Crystal	Space group	Functional	Unit cell volume [Å³]	Number of atoms in the cell
PtLaSi	P2_13	r2SCAN meta-GGA	268.9	12